{"formula": "lanthanum yttrium oxide (LaY3O)", "sg": "P4/mmm, tetragonal", "xc": "DFT-HSE06", "remark": "doubtful: the cell and its end members may not have kept one structure", "mixing enthalpy with respect to Pm-3m La4O and Pm-3m Y4O [meV/atom]": -51.46}